Computed values

With r2SCAN, we obtain for MgP8N14 in Cmcm, No. 63 a hole eff. mass (b direction) of 1.3 m_e and a mh* (∥ a) of 4.3 m_e. Calculations on AgNbSe2 in P6_3/mmc, No. 194 with r2SCAN yield an interband transition threshold of 0.58 eV, a solar energy absorption of an opaque layer of 63 %, a light transmittance τv of a 10 nm layer of 52 %, a hyperbolic spectral bandwidth Δ(ħω) of 0.00 eV and a mean interband ε″ (800–2500 nm) of 9.3. With r2SCAN, we obtain for Ta2HfNbC2 in P-1, No. 2 a compression modulus of 222 GPa. Calculations on TiIrAl in P6_3/mmc, No. 194 with r2SCAN yield a Ti 3d orbital occupancy per atom of 2.8, a centroid of the occupied Ti 3d PDOS (EF = 0) of -2.18 eV, an Ir 5d orbital occupancy per atom of 8.2, a centroid of the occupied Ir 5d PDOS (EF = 0) of -3.20 eV, an Al 3p orbital occupancy per atom of 2.3 and a centroid of the occupied Al 3p PDOS (EF = 0) of -3.70 eV. With r2SCAN with spin–orbit coupling, we obtain for CaGe2F6 in C2/c, No. 15 a valence-band spin-splitting energy of 0.00 meV, a valence-band linear Rashba/Dresselhaus spin-splitting coefficient of 0.00 eV Å, a SOC-induced conduction-band spin splitting of 0.00 meV and a conduction-band spin-splitting coefficient α of 0.00 eV Å. With r2SCAN, we obtain for a (101) surface slab of Sr3Co2O4Cl2 (about 8 Å thick, with Fe for the outermost Co) (remark: doubtful) a work function φ of 3.45 eV. Calculations on Hf3V11C12 in R-3, No. 148 with r2SCAN yield a compression modulus of 233 GPa. With r2SCAN+rVV10, we obtain for Rb3SeI in Pnma, No. 62 a minimum Rb–Se interatomic distance of 3.25 angstrom and a minimum Rb–I interatomic distance of 3.65 angstrom. Calculations on WMo3Te4Se4 in P3m1, No. 156 with r2SCAN+rVV10 yield a rate of change of the band gap with pressure of 40.0 meV/GPa, a calculated volumetric deformation potential of the energy gap of -1.46 eV, a calculated derivative of the smallest direct gap with respect to ln V of -1.46 eV and a bulk modulus B of 36.4 GPa. Calculations on Sr2YAu4Ga3 in P-4m2, No. 115 with r2SCAN yield an imaginary dielectric function ε2 (interband only) at 0.5 eV of 66, an imaginary dielectric function ε2 (interband only) at 0.75 eV of 57, an imaginary dielectric function ε2 (interband only) at 1 eV of 32, an imaginary dielectric function ε2 (interband only) at 1.25 eV of 21, an imaginary dielectric function ε2 (interband only) at 1.5 eV of 27 and an imaginary dielectric function ε2 (interband only) at 2 eV of 16. With HSE06 with spin-orbit coupling where it matters, over all directions, we obtain for Mg2Zn2InNS4 in Pca2_1, No. 29 a CBM effective mass of 0.39 m_e. With r2SCAN+rVV10, we obtain for BN in P-6m2 (at 300 K) a cutoff frequency for 50% of the phonon heat transport in 100 nm grains of 375 cm^-1 and a cutoff frequency for 90% of the phonon heat transport in 100 nm grains of 756 cm^-1.